Computed values

At the r2SCAN+D4 level, the neutral Vac(Cs) defect (next to 4 As, 4 Ca, 4 Cs and 2 P) in ordered CsCaP₀.₅As₀.₅ (P4mm) (48-atom cell) shows a calculated largest energy gap near the Fermi level of 2.113 eV and a calculated E_gap (HOMO-LUMO) of 0.000 eV. According to HSE06, the neutral Vac(N) defect in pyrite-type SnN₂ (24-atom cell) (remark: doubtful: a missing or small moment may come from starting with too little spin, or none) has a calculated largest energy gap near the Fermi level of 0.837 eV, a calculated E_gap (HOMO-LUMO) of 0.000 eV, a M_tot per cell of 0.000 μB and a largest atomic spin magnetic moment of 0.000 μB.